Compound	Space group	Functional	Elastic modulus C$_{44}$ [GPa]	ν$_{H}$	Empirically predicted hardness H$_{V}$ [GPa]	Longitudinal acoustic velocity (polycrystalline average) [km/s]	Polycrystalline transverse sound velocity [km/s]	θ$_{D}$ from the mean sound velocity [K]
In3Al2As3P2	R3m	PET-OMat-S+D3(BJ) (machine-learned potential)	26.89	0.293	4.670	4.816	2.605	296.2